Calculated properties

r2SCAN+U gives Fe<sub>2</sub>CaSi<sub>4</sub>O<sub>12</sub> (space group C2, #5) (temperature: 600 K) a third- to second-order force ratio F<sub>3</sub>/F<sub>2</sub> in percent at classical thermal displacements of 19, a % of heat-carrying phonon scattering from 4ph processes of 13 and a percentage of κ<sub>lat</sub> carried by phonon coherences of 25.

r²SCAN gives Gd2VO4(AsO4) (space group I-4m2) (at 300 K) a third- to second-order force ratio F<sub>3</sub>/F<sub>2</sub> in percent at classical thermal displacements of 15, a % of heat-carrying phonon scattering from 4ph processes of 5 and a percentage of κ<sub>lat</sub> carried by phonon coherences of 3.

r²SCAN predicts that AlGaO<sub>2</sub> (space group R-3m, #166) (temperature: 600 K) (remark: These force constants put the top of the spectrum at 736 cm⁻¹, where frozen waves give 822, so the fit is doubtful) has a third- to second-order force ratio F<sub>3</sub>/F<sub>2</sub> in percent at classical thermal displacements of 18, a % of heat-carrying phonon scattering from 4ph processes of 22 and a percentage of κ<sub>lat</sub> carried by phonon coherences of 2.

r²SCAN predicts that Sc<sub>3</sub>O<sub>2</sub>F<sub>5</sub> (space group Pnma, #62) (temperature: 600 K) has a third- to second-order force ratio F<sub>3</sub>/F<sub>2</sub> in percent at classical thermal displacements of 19, a % of heat-carrying phonon scattering from 4ph processes of 13 and a percentage of κ<sub>lat</sub> carried by phonon coherences of 44.

r²SCAN gives GaNbO4 (space group P2/c) (at 300 K) a third- to second-order force ratio F<sub>3</sub>/F<sub>2</sub> in percent at classical thermal displacements of 13, a % of heat-carrying phonon scattering from 4ph processes of 4 and a percentage of κ<sub>lat</sub> carried by phonon coherences of 8.

r2SCAN+rVV10 gives 2H β-gallium selenide (temperature: 300 K) a third- to second-order force ratio F<sub>3</sub>/F<sub>2</sub> in percent at classical thermal displacements of 17, a % of heat-carrying phonon scattering from 4ph processes of 11 and a percentage of κ<sub>lat</sub> carried by phonon coherences of 0.00.

r2SCAN+rVV10 gives CdHgS<sub>2</sub> (space group R3m, #160) (temperature: 300 K) a third- to second-order force ratio F<sub>3</sub>/F<sub>2</sub> in percent at classical thermal displacements of 26, a % of heat-carrying phonon scattering from 4ph processes of 38 and a percentage of κ<sub>lat</sub> carried by phonon coherences of 9.

r2SCAN+rVV10 gives Sr<sub>4</sub>SeS<sub>3</sub> (space group P4/mmm, #123) (temperature: 300 K) a third- to second-order force ratio F<sub>3</sub>/F<sub>2</sub> in percent at classical thermal displacements of 17, a % of heat-carrying phonon scattering from 4ph processes of 8 and a percentage of κ<sub>lat</sub> carried by phonon coherences of 2.

r2SCAN+U gives Pt<sub>3</sub>NiCaO<sub>8</sub> (space group R-3m, #166) (temperature: 600 K) a third- to second-order force ratio F<sub>3</sub>/F<sub>2</sub> in percent at classical thermal displacements of 19, a % of heat-carrying phonon scattering from 4ph processes of 9 and a percentage of κ<sub>lat</sub> carried by phonon coherences of 4.

r2SCAN+rVV10 predicts that BiInS (space group C2/m) (at 600 K) has a third- to second-order force ratio F<sub>3</sub>/F<sub>2</sub> in percent at classical thermal displacements of 27, a % of heat-carrying phonon scattering from 4ph processes of 17 and a percentage of κ<sub>lat</sub> carried by phonon coherences of 5.

r2SCAN+U gives BiMnO<sub>5</sub>As (space group P-1, #2) (temperature: 600 K) a third- to second-order force ratio F<sub>3</sub>/F<sub>2</sub> in percent at classical thermal displacements of 22, a % of heat-carrying phonon scattering from 4ph processes of 13 and a percentage of κ<sub>lat</sub> carried by phonon coherences of 25.

r²SCAN gives GeSi (space group Pmma, #51) (temperature: 600 K) a third- to second-order force ratio F<sub>3</sub>/F<sub>2</sub> in percent at classical thermal displacements of 20, a % of heat-carrying phonon scattering from 4ph processes of 13 and a percentage of κ<sub>lat</sub> carried by phonon coherences of 0.00.

r2SCAN+rVV10 gives Cd<sub>2</sub>Br<sub>3</sub>F (space group C2/m, #12) (temperature: 300 K) a third- to second-order force ratio F<sub>3</sub>/F<sub>2</sub> in percent at classical thermal displacements of 26, a % of heat-carrying phonon scattering from 4ph processes of 14 and a percentage of κ<sub>lat</sub> carried by phonon coherences of 9.

r²SCAN predicts that BiLaO<sub>3</sub> (space group R-3, #148) (temperature: 300 K) has a third- to second-order force ratio F<sub>3</sub>/F<sub>2</sub> in percent at classical thermal displacements of 17, a % of heat-carrying phonon scattering from 4ph processes of 10 and a percentage of κ<sub>lat</sub> carried by phonon coherences of 22.

r²SCAN predicts that NiInCr4S8 (space group F-43m) (at 600 K) has a third- to second-order force ratio F<sub>3</sub>/F<sub>2</sub> in percent at classical thermal displacements of 24, a % of heat-carrying phonon scattering from 4ph processes of 13 and a percentage of κ<sub>lat</sub> carried by phonon coherences of 5.

r²SCAN predicts that Ba4Y2Cu6O13 (space group Pmmm) (at 300 K) has a third- to second-order force ratio F<sub>3</sub>/F<sub>2</sub> in percent at classical thermal displacements of 19, a % of heat-carrying phonon scattering from 4ph processes of 14 and a percentage of κ<sub>lat</sub> carried by phonon coherences of 16.

r²SCAN gives OsSbTe (space group P2<sub>1</sub>/c, #14) (temperature: 300 K) a third- to second-order force ratio F<sub>3</sub>/F<sub>2</sub> in percent at classical thermal displacements of 11, a % of heat-carrying phonon scattering from 4ph processes of 4 and a percentage of κ<sub>lat</sub> carried by phonon coherences of 0.00.

r2SCAN+U gives PdCoMgO<sub>4</sub> (space group Imma, #74) (temperature: 300 K) a third- to second-order force ratio F<sub>3</sub>/F<sub>2</sub> in percent at classical thermal displacements of 16, a % of heat-carrying phonon scattering from 4ph processes of 3 and a percentage of κ<sub>lat</sub> carried by phonon coherences of 1.

r2SCAN+U gives MgMn2O4 (space group I41/a) (at 300 K) a third- to second-order force ratio F<sub>3</sub>/F<sub>2</sub> in percent at classical thermal displacements of 15, a % of heat-carrying phonon scattering from 4ph processes of 3 and a percentage of κ<sub>lat</sub> carried by phonon coherences of 3.

r²SCAN predicts that copper magnesium tin selenide (space group P-42m, #111) (temperature: 300 K) has a third- to second-order force ratio F<sub>3</sub>/F<sub>2</sub> in percent at classical thermal displacements of 24, a % of heat-carrying phonon scattering from 4ph processes of 17 and a percentage of κ<sub>lat</sub> carried by phonon coherences of 2.

r²SCAN predicts that calcium nitride hydride (space group Fd-3m, #227) (temperature: 600 K) has a third- to second-order force ratio F<sub>3</sub>/F<sub>2</sub> in percent at classical thermal displacements of 21, a % of heat-carrying phonon scattering from 4ph processes of 9 and a percentage of κ<sub>lat</sub> carried by phonon coherences of 12.

r²SCAN predicts that Ca6SnO8 (space group Fm-3m) (at 300 K) has a third- to second-order force ratio F<sub>3</sub>/F<sub>2</sub> in percent at classical thermal displacements of 17, a % of heat-carrying phonon scattering from 4ph processes of 4 and a percentage of κ<sub>lat</sub> carried by phonon coherences of 4.

r2SCAN+rVV10 gives LaInTe2 (space group Amm2) (at 300 K) a third- to second-order force ratio F<sub>3</sub>/F<sub>2</sub> in percent at classical thermal displacements of 18, a % of heat-carrying phonon scattering from 4ph processes of 21 and a percentage of κ<sub>lat</sub> carried by phonon coherences of 7.

r2SCAN+U predicts that ScGeMoO<sub>6</sub> (space group P4<sub>2</sub>nm, #102) (temperature: 600 K) has a third- to second-order force ratio F<sub>3</sub>/F<sub>2</sub> in percent at classical thermal displacements of 19, a % of heat-carrying phonon scattering from 4ph processes of 8 and a percentage of κ<sub>lat</sub> carried by phonon coherences of 20.